Calculated properties

AlGeO3 in #162; GGA-PBEsol; unit cell volume: 117.3 Å³; number of formula units Z: 2
SrCaNb2O6 in #121; r²SCAN; unit cell volume: 255.2 Å³; number of formula units Z: 2; volume per atom: 12.76 Å³
scheelite-type NaIO4; r²SCAN; volume of the conventional unit cell (24 atoms): 334.6 Å³
ZrWSe4 in #7; GFN1-xTB (tight binding) (remark: doubtful: it relaxed to a cell whose proportions differ from the given one's by over 8%); conventional cell volume (12 atoms): 256.2 Å³; volume per atom: 21.35 Å³
LiNbO3-type ZnGeO3 in R3c; r²SCAN; volume of the unit cell (hexagonal axes): 284.4 Å³; number of atoms in the cell: 30
Tl3CdICl4 in #12; r2SCAN+rVV10; volume of the unit cell: 1122 Å³; number of formula units Z: 4
SrCaCo2O5 in #47; GGA-PBEsol; unit-cell volume: 103.7 Å³; number of atoms in the cell: 9; volume per atom: 11.52 Å³
La2Al2Te in R-3m; mBEEF; volume of the conventional unit cell (hexagonal axes): 431.4 Å³; number of formula units Z: 3; volume per atom: 28.76 Å³